compound; symmetry; method; remark; result
strontium hexafluoroplumbate (SrPbF6); R-3, #148; SG4; -; "conventional cell volume (hexagonal axes) 521.1 Å³; number of atoms in the cell 24"
Hf10Ta2Be4HgSi8Te4; C2/m, #12; r2SCAN; -; "conventional cell volume (Z = 2) 1141 Å³; volume per atom 19.67 Å³"
Cs2InCrCl6; Fm-3m, #225; r2SCAN+U+rVV10; -; "conventional cell volume 1166 Å³; number of atoms in the cell 40; volume per atom 29.14 Å³"
InAl2; P-3m1; PBEsol; -; "conventional cell volume 58.51 Å³; number of formula units Z 1; volume per atom 19.50 Å³"
Ca4ZnAl; P4/mmm, #123; r2SCAN; -; conventional cell volume (6 atoms) 184.5 Å³
LaTiPd2Zn; I-4m2, #119; r2SCAN; -; "conventional cell volume 198.1 Å³; number of atoms in the cell 10; volume per atom 19.81 Å³"
B2 LiHg; -; PBEsol; doubtful; "conventional cell volume 35.27 Å³; number of atoms in the cell 2"
ZrRuRhGa; F-43m, #216; PBEsol; -; "conventional cell volume 241.7 Å³; number of atoms in the cell 16"
Ni4Mg3In5; P-43m, #215; HISS; -; conventional cell volume (Z = 1) 228.1 Å³
dysprosium metaborate (DyB3O6); R-3, #148; r2SCAN+rVV10; -; conventional cell volume (hexagonal axes, 60 atoms) 668.4 Å³
MgCd4S5; I-4, #82; HSEsol; -; "conventional cell volume 482.2 Å³; number of formula units Z 2"
Ag3AsSe4; P-43m; r2SCAN; -; "conventional cell volume (Z = 1) 209.0 Å³; volume per atom 26.13 Å³"
PbSiC2; Pmm2; rev-vdW-DF2; -; "conventional cell volume (Z = 1) 62.67 Å³; volume per atom 15.67 Å³"
ThV2O6; P4/mmm, #123; r2SCAN; -; "conventional cell volume 108.6 Å³; number of atoms in the cell 9; volume per atom 12.07 Å³"
Bi6IrO12; R-3; HSE06; -; "conventional cell volume (hexagonal axes) 804.8 Å³; number of atoms in the cell 57"
CrGaSe3; Cmc21; r2SCAN+rVV10; -; "conventional cell volume 447.2 Å³; number of formula units Z 4"
barium manganese fluoride (BaMnF4); Cmc2_1, #36; r2SCAN0; -; "conventional cell volume 377.5 Å³; number of formula units Z 4"
YCuMnGe2; I-4m2, #119; PBEsol; -; conventional cell volume (Z = 2) 166.3 Å³
KAuTe; P6_3/mmc, #194; r2SCAN; -; conventional cell volume (Z = 2) 187.9 Å³
TiS; P4/nmm; CHGNet 0.3.0 (machine-learned potential); doubtful: it relaxed to a cell whose proportions differ from the given one's by over 8%; "conventional cell volume 70.48 Å³; number of formula units Z 2; volume per atom 17.62 Å³"
TiGe3; Cmcm, #63; MACE-MPA-0 (machine-learned potential); -; "conventional cell volume 268.2 Å³; number of formula units Z 4"
ReMo3S8; P-6m2, #187; PBE+D3(BJ); -; "conventional cell volume 205.4 Å³; number of formula units Z 1"
SiP; P63mc; r2SCAN+D3(BJ); -; "conventional cell volume 70.68 Å³; number of formula units Z 2; volume per atom 17.67 Å³"
CuInSnTe3Se; P1, #1; PET-OMAD-S (machine-learned potential); -; "conventional cell volume 210.0 Å³; number of formula units Z 1"
Li2LaLuTe4; P2/m, #10; r2SCAN; -; "conventional cell volume (Z = 1) 240.1 Å³; volume per atom 30.02 Å³"
BiSbO2Se2; Cmmm, #65; PBE; -; "conventional cell volume (Z = 2) 259.8 Å³; volume per atom 21.65 Å³"
PrPt; Pnma, #62; optB88-vdW; -; "conventional cell volume 197.9 Å³; number of atoms in the cell 8; volume per atom 24.74 Å³"
WCuNi6; P4/mmm, #123; PBEsol; -; "conventional cell volume 88.35 Å³; number of atoms in the cell 8"
HgZn3Se4; Pmn2_1, #31; r2SCAN; -; conventional cell volume (16 atoms) 388.0 Å³
In2Al2NAs3; Cm, #8; LDA; -; "conventional cell volume 336.6 Å³; number of formula units Z 2; volume per atom 21.04 Å³"
CuAuAg4; C2/m, #12; EAM (force field); -; "conventional cell volume (12 atoms) 194.4 Å³; volume per atom 16.20 Å³"
Ge2CO6; C222, #21; MACE-MPA-0 (machine-learned potential); -; conventional cell volume (Z = 2) 240.9 Å³